Simulation summary

## K3Sb in P63/mmc
r2SCAN's bands fitted to HSE06's (with spin-orbit coupling) results
band gap used in the calculation (HSE06 with spin-orbit coupling): 1.01 eV